Formula, Space group, Method, Remark, Result
TiSiC2, P6_3mc, DFT-PBE, -, cell volume 94.67 Å³; number of atoms in the cell 8
LiZrIn6, P4/mmm, DFT-PBEsol, -, cell volume 174.7 Å³; number of formula units Z 1
BaInSnH, P3m1, PET-OMat-S (machine-learned potential), -, cell volume (4 atoms) 108.5 Å³
Lu2MoO4(SeO3)2, P-1, DFT-r2SCAN, -, cell volume (30 atoms) 388.8 Å³; volume per atom 12.96 Å³
Sn2OS, P-4m2, DFT (LDA), -, cell volume (4 atoms) 82.73 Å³
YLuAl2O6, I-42m, MACE-MPA-0 (machine-learned potential), -, cell volume (Z = 2) 202.3 Å³
ScInNb2O8, P2, MACE-MPA-0 (machine-learned potential), -, cell volume 148.2 Å³; number of atoms in the cell 12
SbSO, I4/mmm, DFT-HSE06, -, cell volume (12 atoms) 206.6 Å³; volume per atom 17.22 Å³
orthorhombic PrGaO3, -, DFT-r2SCAN, -, cell volume (20 atoms) 233.8 Å³
Cs3As2Br3F6, P321, r2SCAN+rVV10, -, cell volume 455.7 Å³; number of atoms in the cell 14
ScAlN2, P4/nmm, RPBE, -, cell volume 82.94 Å³; number of atoms in the cell 8
K2Ce2PuS6, C2/m, r2SCAN+rVV10, -, cell volume 646.1 Å³; number of atoms in the cell 22
RaAu, Cmcm, DFT-PBEsol, -, cell volume (Z = 4) 273.9 Å³
RbAlTi2O6, Cmcm, r2SCAN+rVV10, -, cell volume 532.0 Å³; number of formula units Z 4; volume per atom 13.30 Å³
Se, P2_1, rVV10, -, cell volume (4 atoms) 114.5 Å³
InGaNAs, Pmm2, PET-OMat-S (machine-learned potential), -, cell volume (Z = 1) 77.86 Å³
In3PAsSb, P1, MACE-MPA-0 (machine-learned potential), -, cell volume 182.3 Å³; number of formula units Z 1
Pt3Ga4, C2/m, DFT-r2SCAN, -, cell volume 251.9 Å³; number of atoms in the cell 14; volume per atom 17.99 Å³
Pb6Mn6O19, R-3m, r2SCAN+U, -, "cell volume (hexagonal axes, 93 atoms) 1201 Å³; volume per atom 12.91 Å³"
IrTl, P4/mmm, r2SCAN+rVV10, -, cell volume (2 atoms) 35.46 Å³
21H-SiC, P3m1, DFT-r2SCAN, -, cell volume 434.0 Å³; number of formula units Z 21
Y2TeSe, R-3m, r2SCAN+rVV10, -, "cell volume (hexagonal axes, 12 atoms) 315.6 Å³"
GeSiN2O, Cc, DFT-PBEsol, -, cell volume 257.9 Å³; number of formula units Z 4
SbB2N3, C2/m, DFT-PBEsol, doubtful, cell volume 319.2 Å³; number of formula units Z 4
TlAgTe2, I-4m2, PBE0, -, cell volume (8 atoms) 235.3 Å³
YbAg2, Imma, DFT-r2SCAN, -, cell volume 266.9 Å³; number of formula units Z 4
MnNiO2, P3m1, DFT-PBE, -, cell volume 120.3 Å³; number of formula units Z 3
rhombohedral LaAlO3, R-3c, DFT-r2SCAN, -, "cell volume (hexagonal axes, Z = 6) 327.3 Å³"
Cu3(SeO3)2F2, C2/m, r2SCAN+U+rVV10, -, cell volume 339.6 Å³; number of atoms in the cell 26
Zr2TiSiO8, Imm2, DFT-HSE06, -, cell volume (Z = 2) 260.3 Å³; volume per atom 10.85 Å³
MgNbPt2, P4/mmm, DFT-PBEsol, -, cell volume (Z = 1) 62.34 Å³
Si2OBr6, P4_2nm, DFT-r2SCAN, -, cell volume 650.3 Å³; number of atoms in the cell 18